SrNiIn6 (P4/mmm) was studied in r2SCAN, where its stiffness coefficient c11 equals 87.7 GPa, its stiffness coefficient c12 equals 30.0 GPa, its stiffness coefficient c13 equals 43.9 GPa, its stiffness coefficient c33 equals 83.8 GPa, its stiffness coefficient c44 equals 25.7 GPa and its stiffness coefficient c66 equals 29.2 GPa.